Calculated properties

1. YTaAl (P4/nmm): r²SCAN real part of the dielectric function at 633 nm -1.3, ε″(633 nm) 17
2. ZrPd$_2$Zn (Pmmn): r²SCAN real part of the dielectric function at 633 nm 4.6, ε″(633 nm) 20
3. SrAg$_4$In (F$\bar{4}$3m): r²SCAN real part of the dielectric function at 633 nm -15, ε″(633 nm) 26
4. BaIrGe$_2$ (Cmcm): r²SCAN real part of the dielectric function at 633 nm 0.96, ε″(633 nm) 11
5. Y2Pd3 (Cmce): r²SCAN real part of the dielectric function at 633 nm 1.6, ε″(633 nm) 15
6. TiNiCu (I4mm): r²SCAN real part of the dielectric function at 633 nm 15, ε″(633 nm) 20
7. Ba$_2$Mg$_3$In$_5$ (P$\bar{4}$m2): r²SCAN real part of the dielectric function at 633 nm -4.5, ε″(633 nm) 20
8. YInAl2 (P4/mmm): r²SCAN real part of the dielectric function at 633 nm 3.2, ε″(633 nm) 42